DFT results

Im-3m Nb(100) on Fm-3m TbTe(100) was studied in r2SCAN+rVV10, where its work of separation equals 1.88 J/m², its shortest distance across equals 2.79 Å and its contact potential equals 0.51 eV. Within r2SCAN+rVV10, Fm-3m ThSe(100) on Fm-3m YSb(100), fit 2 is found to have a work of separation of 1.72 J/m², a shortest distance across of 2.93 Å and a contact potential of -1.46 eV. Within r2SCAN+rVV10, Mo(110) on AlN(10−10) (wurtzite structure) (remark: this method failed its lab check) is found to have a work of separation of 3.05 J/m², a work of adhesion (at most twice the metal's surface energy) of 3.05 J/m² and a contact angle of 95 degrees. Within r2SCAN+rVV10, Fm-3m CdF2(110) on Fd-3m La2Hf2O7(110) is found to have a work of separation of 1.27 J/m², a shortest distance across of 2.18 Å and an interface dipole of 0.687 eV. CoSi₂(111) on top of Nb(110) was studied in r2SCAN+rVV10, where its work of separation equals 4.12 J/m², its shortest distance across equals 2.46 Å and its contact potential equals 0.531 eV. Nb(110) on top of LaLuO₃(100) was studied in r2SCAN+rVV10 (remark: this method failed a lab check: work of separation), where its work of separation equals 2.00 J/m². Within r2SCAN+rVV10, Ta₂N(0001) on top of ThIr₅(0001) is found to have a work of separation of 7.08 J/m², a shortest distance across of 2.62 Å and a contact potential of -0.554 eV. Within r2SCAN+rVV10, CuAlTe₂(110) on top of InGaAs₂(112) [zincblende (110)], lattice match 2 is found to have a work of separation of 1.22 J/m², a shortest distance across of 2.33 Å and an interface dipole of 0.08 eV. RbHoSe₂(0001) on top of Sc₂Si₂O₇(010) was studied in r2SCAN+rVV10, where its work of separation equals 0.65 J/m², its shortest distance across equals 2.77 Å and its interface dipole equals -1.95 eV. BaB₂Se₆(001) on top of Pb₂O₃(100) was studied in r2SCAN+rVV10, where its work of separation equals 0.29 J/m², its shortest distance across equals 3.22 Å and its interface dipole equals 0.00 eV. Within r2SCAN+rVV10, A15 W(110) on top of Sr₃GeO(100) (remark: this method failed a lab check: work of separation) is found to have a work of separation of 2.11 J/m². Within r2SCAN+rVV10, Ni₃P(110) on top of K₃AuO(110) (remark: this method failed a lab check: work of separation) is found to have a work of separation of 0.57 J/m². Pt(111) on top of Nd(0001) was studied in r2SCAN+rVV10, where its work of separation equals 4.66 J/m², its shortest distance across equals 2.66 Å and its contact potential equals 2.50 eV. Within r2SCAN+rVV10, In(101) on Si-ended W5Si3(110) (W5Si3 structure) is found to have a work of separation of 1.53 J/m², a work of adhesion (at most twice the metal's surface energy) of 1.03 J/m², a contact angle of 0 degrees and a spacing of 2.05 Å. Within r2SCAN+rVV10, SrTa₂O₆(100) on top of ZrSe₃(001) is found to have a work of separation of 0.375 J/m², a shortest distance across of 3.15 Å and an interface dipole of -0.170 eV. Within r2SCAN+rVV10, Pm-3m TiTc(110) on Fddd TiSi2(010), fit 2 is found to have a work of separation of 4.15 J/m², a shortest distance across of 2.40 Å and a contact potential of 0.360 eV. CdF₂(110) on top of CuBSe₂(101) was studied in r2SCAN+rVV10, where its work of separation equals 0.64 J/m², its shortest distance across equals 2.02 Å and its interface dipole equals -0.54 eV. Within r2SCAN+rVV10, cubic ZnS(110) on top of monoclinic Al₂O₃(100), lattice match 2 is found to have a work of separation of 0.325 J/m², a shortest distance across of 2.25 Å and an interface dipole of 0.126 eV. Within r2SCAN+rVV10, ZnSnF₆(011̄2) on top of WS₂(0001) is found to have a work of separation of 0.203 J/m², a shortest distance across of 2.88 Å and an interface dipole of 0.252 eV. Ni(111) bonded to scheelite-structured CaMoO₄(112) was studied in r2SCAN+rVV10 (remark: this method failed a lab check: a work of adhesion's change between two substrates), where its work of separation equals 0.98 J/m², its work of adhesion (at most twice the metal's surface energy) equals 0.98 J/m² and its contact angle equals 127 degrees. t-HfO₂(101) on top of hexagonal MoTe₂(0001) was studied in r2SCAN+rVV10, where its work of separation equals 0.499 J/m², its shortest distance across equals 3.29 Å and its interface dipole equals 0.559 eV. Within r2SCAN+rVV10, TaRuSb(110) on top of AlNbO₄(110) is found to have a work of separation of 1.52 J/m², a shortest distance across of 1.96 Å and an interface dipole of -0.05 eV. Within r2SCAN+rVV10, Zn(0001) on top of FeSe₂(010), lattice match 2 (remark: this method failed a lab check: work of separation) is found to have a work of separation of 0.703 J/m². Within r2SCAN+rVV10, Pt₂Ge(112̄1) on top of Ti₃Al(0001) is found to have a work of separation of 4.61 J/m², a shortest distance across of 2.48 Å and a contact potential of 0.92 eV. Within r2SCAN+rVV10, Te(101̄0) on top of Sb₂Te₃(0001) is found to have a work of separation of 0.245 J/m², a shortest distance across of 3.41 Å and an interface dipole of 0.0378 eV. MgF₂(100) on top of cubic C(110) was studied in r2SCAN+rVV10, where its work of separation equals 0.234 J/m² and its shortest distance across equals 2.80 Å. Pnma Co2Si(001) on Fm-3m TiN(100) was studied in r2SCAN+rVV10, where its work of separation equals 2.37 J/m², its shortest distance across equals 1.89 Å and its contact potential equals 2.02 eV. Within r2SCAN+rVV10, I4/mmm WSi2(110) on I4/mmm La2O2Te(103), fit 3 (remark: this method failed a lab check: work of separation) is found to have a work of separation of 1.39 J/m². CoAl(111) on top of CaH₂(001) was studied in r2SCAN+rVV10 (remark: this method failed a lab check: work of separation), where its work of separation equals 2.25 J/m². Within r2SCAN+rVV10, PdTe(101̄0) on top of PtSn(101̄0) is found to have a work of separation of 1.78 J/m², a shortest distance across of 2.76 Å and a contact potential of 0.40 eV. Pm-3m KTaO3(110) on I4/mmm Bi2O2Se(103) was studied in r2SCAN+rVV10, where its work of separation equals 1.13 J/m², its shortest distance across equals 1.92 Å and its interface dipole equals -0.640 eV. Within r2SCAN+rVV10, RuAl(110) on LaPO4(001) (monazite structure) (remark: this method failed its lab check) is found to have a work of separation of 0.81 J/m², a work of adhesion (at most twice the metal's surface energy) of 0.81 J/m² and a contact angle of 134 degrees.